compound & space group & theory & unit cell volume (hexagonal axes) [Å³] & number of formula units Z \\
\hline
Ba3TeO6 & R-3 & DFT (r2SCAN) & 512.7 & 3 \\